{"compound": "Sr2YSbO6", "space_group": "P21/c", "method": "r2SCAN meta-GGA", "electron Frohlich coupling": 2.15, "electron polaron binding [meV]": 135, "electron polaron mass [m_e]": 0.67, "mean longitudinal polar phonon [meV]": 61}
{"compound": "ordered Ba₂Ge₀.₅Si₀.₅S₄", "space_group": "Pmc2₁", "method": "r2SCAN+rVV10 and r2SCAN", "electron Frohlich coupling": 3.32, "electron polaron binding [meV]": 83, "mean longitudinal polar phonon [meV]": 23}
{"compound": "CuO₈W₂Y", "space_group": "P1̄", "method": "r2SCAN meta-GGA", "electron Frohlich coupling": 3.33, "electron polaron binding [meV]": 180, "electron polaron mass [m_e]": 3.9, "hole Frohlich coupling": 4.36, "hole polaron binding [meV]": 241, "hole polaron mass [m_e]": 9.5}
{"compound": "Sr2La2MgTi3O12", "space_group": "P1", "method": "r2SCAN meta-GGA", "electron Frohlich coupling": 3.08, "electron polaron binding [meV]": 239, "electron polaron mass [m_e]": 3.0, "mean longitudinal polar phonon [meV]": 75}
{"compound": "O₆ScSnTa", "space_group": "P4₂nm", "method": "r2SCAN meta-GGA", "electron Frohlich coupling": 2.44, "electron polaron binding [meV]": 208, "electron polaron mass [m_e]": 1.8, "hole Frohlich coupling": 3.11, "hole polaron binding [meV]": 269, "hole polaron mass [m_e]": 3.6}
{"compound": "rhombohedral FNdO", "method": "r2SCAN meta-GGA", "electron Frohlich coupling": 4.28, "electron polaron binding [meV]": 271, "hole Frohlich coupling": 6.40, "mean longitudinal polar phonon [meV]": 60}
{"compound": "CaZn(CO3)2", "space_group": "R-3", "method": "r2SCAN meta-GGA", "electron Frohlich coupling": 4.27, "electron polaron binding [meV]": 241, "electron polaron mass [m_e]": 3.1, "hole Frohlich coupling": 6.97, "mean longitudinal polar phonon [meV]": 54}
{"compound": "GaInS₅Sr₂", "space_group": "Cmc2₁", "method": "r2SCAN meta-GGA", "electron Frohlich coupling": 1.99, "electron polaron binding [meV]": 58, "electron polaron mass [m_e]": 0.71, "hole Frohlich coupling": 3.06, "hole polaron binding [meV]": 91, "hole polaron mass [m_e]": 2.8}
{"compound": "GeIn₂Li₂S₆", "space_group": "Cc", "method": "r2SCAN meta-GGA", "electron Frohlich coupling": 1.36, "electron polaron binding [meV]": 47, "electron polaron mass [m_e]": 0.57, "hole Frohlich coupling": 2.14, "hole polaron binding [meV]": 76, "hole polaron mass [m_e]": 1.7}
{"compound": "Al₁₂O₁₉Sr", "space_group": "P6₃mc", "method": "r2SCAN meta-GGA", "electron Frohlich coupling": 1.98, "electron polaron binding [meV]": 179, "electron polaron mass [m_e]": 0.66, "mean longitudinal polar phonon [meV]": 88}
{"compound": "In₂Te₆Zn₃", "space_group": "R3", "method": "r2SCAN+rVV10 and r2SCAN", "electron Frohlich coupling": 0.316, "electron polaron binding [meV]": 6.4, "electron polaron mass [m_e]": 0.15, "hole Frohlich coupling": 0.668, "hole polaron binding [meV]": 14, "hole polaron mass [m_e]": 1.2}
{"compound": "InAl3Te4", "space_group": "P63mc", "method": "r2SCAN+rVV10 and r2SCAN", "electron Frohlich coupling": 0.345, "electron polaron binding [meV]": 10, "hole Frohlich coupling": 0.392, "hole polaron binding [meV]": 12, "hole polaron mass [m_e]": 0.41, "mean longitudinal polar phonon [meV]": 30}
{"compound": "Bi₂BrHoO₄", "space_group": "P4/mmm", "method": "r2SCAN meta-GGA", "electron Frohlich coupling": 1.39, "electron polaron binding [meV]": 62, "electron polaron mass [m_e]": 0.34, "hole Frohlich coupling": 2.76, "hole polaron binding [meV]": 127, "mean longitudinal polar phonon [meV]": 44}
{"compound": "Pd2OF2", "space_group": "I41/amd", "method": "r2SCAN meta-GGA", "electron Frohlich coupling": 1.68, "electron polaron binding [meV]": 72, "hole Frohlich coupling": 1.87, "hole polaron binding [meV]": 80, "mean longitudinal polar phonon [meV]": 42}
{"compound": "CaLu₂O₄", "space_group": "Cmcm", "method": "r2SCAN meta-GGA", "electron Frohlich coupling": 2.75, "electron polaron binding [meV]": 175, "electron polaron mass [m_e]": 1.3, "hole Frohlich coupling": 4.66, "hole polaron binding [meV]": 323, "mean longitudinal polar phonon [meV]": 62}
{"compound": "Cu₂MgS₄Ti", "space_group": "I4̄2m", "method": "r2SCAN meta-GGA", "electron Frohlich coupling": 0.478, "electron polaron binding [meV]": 22, "electron polaron mass [m_e]": 0.93, "hole Frohlich coupling": 0.599, "hole polaron binding [meV]": 27, "hole polaron mass [m_e]": 1.9}